Computed values

At the r2SCAN level, CaSiO3 in P2_1/c, monoclinic shows a self-trapped hole (STH) level above E_v of 2.67 eV and a self-trapped hole (STH) binding energy of 1.032 eV.

According to r2SCAN, K2TeO3 in P-3, trigonal has a self-trapped hole (STH) level above E_v of 1.72 eV and a self-trapped hole (STH) binding energy of 0.627 eV.